Calculated properties

With r2SCAN meta-GGA, we obtain for the (100) surface of Al [Im-3m] (ending in half a plane of Al over Al) a work function of 4.23 eV. Experiment gives Al (Fm-3m) a work function of 4.3 eV (single crystal, (100) face, photoelectric threshold).